First-principles data

| Formula | Space group | Theory | Energy above the convex hull [meV/atom] | Atomisation energy per atom [eV/atom] | Density of states at the Fermi level [per eV per atom] | Band-structure Sommerfeld coefficient γ$_{band}$ [mJ/(mol K²)] | Density [g/cm3] | Spin-orbit-corrected formation energy per atom [eV/atom] |
|---|---|---|---|---|---|---|---|---|
| Ta$_{2}$GeC | P6$_{3}$/mmc | DFT (r2SCAN) | 1 | 7.39 | 0.29 | 2.68 | 13.11 | -0.535 |
| Sr$_{2}$AgAu$_{6}$Si | C2/m | DFT (r2SCAN) | 103 | 3.62 | 0.36 | 8.5 | 10.66 | -0.460 |